At the vdW-DF-C09 level, tetragonal Cd₂SO (P4/mmm, No. 123) shows a unit-cell volume of 66.22 Å³ and a number of formula units Z of 1.

At the r2SCAN+rVV10 level, Hg2SiTe4 (I-4) shows a volume of the unit cell (14 atoms) of 448.7 Å³.

According to MACE-MPA-0 (machine-learned potential), orthorhombic ordered AlP₀.₄Sb₀.₆ (Imm2, No. 44) has a unit cell volume of 513.9 Å³ and a number of atoms in the cell of 20.

According to r2SCAN+rVV10, CdPbBr6 (R-3) has a unit cell volume (hexagonal axes, 24 atoms) of 724.3 Å³.